Computed values

| formula | symmetry | method | result |
|---|---|---|---|
| FeIr$_4$CuGa$_2$ | No. 123 | r2SCAN | electron occupation of the 3d subshell per iron atom 6.4; centroid of the occupied Fe 3d PDOS (E$_F$ = 0) -4.03 eV; electron occupation of the 5d subshell per iridium atom 8.1; centroid of the occupied Ir 5d PDOS (E$_F$ = 0) -3.03 eV; electron occupation of the 3d subshell per copper atom 9.7; centroid of the occupied Cu 3d PDOS (E$_F$ = 0) -2.59 eV |
| YICl$_2$ | No. 12 | r²SCAN+rVV10 | electron occupation of the 4d subshell per yttrium atom 1.6; electron occupation of the 5p subshell per iodine atom 5.3; VBM-referenced center of mass of the occupied I 5p partial DOS -0.73 eV; electron occupation of the 3p subshell per chlorine atom 5.4; VBM-referenced center of mass of the occupied Cl 3p partial DOS -2.34 eV |
| tetragonal thulium digermanate | - | r2SCAN | electron occupation of the 2p subshell per oxygen atom 5.0; VBM-referenced center of mass of the occupied O 2p partial DOS -1.82 eV |
| MgCr$_4$Se$_8$ | No. 216 | r2SCAN | electron occupation of the 3d subshell per chromium atom 4.7; centroid of the occupied Cr 3d PDOS (E$_F$ = 0) -2.08 eV; electron occupation of the 4p subshell per selenium atom 4.6; centroid of the occupied Se 4p PDOS (E$_F$ = 0) -2.65 eV |
| CaMgPd2Al2 | P-3m1 | r2SCAN | electron occupation of the 4d subshell per palladium atom 9.5; centroid of the occupied Pd 4d PDOS (E$_F$ = 0) -3.57 eV; electron occupation of the 3p subshell per aluminum atom 2.6; centroid of the occupied Al 3p PDOS (E$_F$ = 0) -2.56 eV |
| RbAsH$_2$ | No. 59 | r2SCAN | electron occupation of the 4p subshell per rubidium atom 6.0; VBM-referenced center of mass of the occupied Rb 4p partial DOS -11.44 eV; electron occupation of the 4s subshell per arsenic atom 1.6; VBM-referenced center of mass of the occupied As 4s partial DOS -10.10 eV; electron occupation of the 4p subshell per arsenic atom 4.0; VBM-referenced center of mass of the occupied As 4p partial DOS -2.26 eV |
| Y2ScSb2 | P4/mbm | r²SCAN+rVV10 | electron occupation of the 4d subshell per yttrium atom 2.2; centroid of the occupied Y 4d PDOS (E$_F$ = 0) -2.29 eV; electron occupation of the 3d subshell per scandium atom 1.7; centroid of the occupied Sc 3d PDOS (E$_F$ = 0) -1.49 eV; electron occupation of the 5s subshell per antimony atom 1.5; centroid of the occupied Sb 5s PDOS (E$_F$ = 0) -9.93 eV |
| C$_9$H$_4$ClNO$_4$ | No. 14 | r²SCAN+rVV10 | electron occupation of the 2p subshell per carbon atom 2.6; VBM-referenced center of mass of the occupied C 2p partial DOS -5.02 eV; electron occupation of the 1s subshell per hydrogen atom 0.7; VBM-referenced center of mass of the occupied H 1s partial DOS -5.43 eV; electron occupation of the 2p subshell per oxygen atom 4.3; VBM-referenced center of mass of the occupied O 2p partial DOS -4.03 eV |
| La5Zn4Ga | P4/mmm | r2SCAN | electron occupation of the 4s subshell per gallium atom 1.2; centroid of the occupied Ga 4s PDOS (E$_F$ = 0) -5.90 eV; electron occupation of the 4p subshell per gallium atom 1.9; centroid of the occupied Ga 4p PDOS (E$_F$ = 0) -1.42 eV |
| Ba$_2$In$_4$Sn$_3$Ge | No. 115 | r2SCAN | electron occupation of the 5p subshell per barium atom 6.0; centroid of the occupied Ba 5p PDOS (E$_F$ = 0) -14.62 eV; electron occupation of the 5s subshell per indium atom 1.2; centroid of the occupied In 5s PDOS (E$_F$ = 0) -5.74 eV; electron occupation of the 5p subshell per indium atom 2.1; centroid of the occupied In 5p PDOS (E$_F$ = 0) -3.62 eV |
| tribarium tungstate | No. 2 | r2SCAN | electron occupation of the 5p subshell per barium atom 5.9; VBM-referenced center of mass of the occupied Ba 5p partial DOS -10.76 eV; electron occupation of the 5d subshell per tungsten atom 3.1; VBM-referenced center of mass of the occupied W 5d partial DOS -3.72 eV; electron occupation of the 2p subshell per oxygen atom 5.2; VBM-referenced center of mass of the occupied O 2p partial DOS -1.74 eV |
| Ti5Nb5Ge6 | Amm2 | r2SCAN | electron occupation of the 4p subshell per germanium atom 3.0; centroid of the occupied Ge 4p PDOS (E$_F$ = 0) -3.37 eV |